Pd13Te3 (Fd-3m, no. 227) | r2SCAN | elastic shear modulus: 24.1 GPa | Young's modulus (Y): 68.5 GPa | Poisson's ratio ν: 0.42 | mass density: 11.2 g cm⁻³ | bulk modulus of elasticity: 148 GPa | universal anisotropy index (5G_V/G_R + K_V/K_R − 6): 19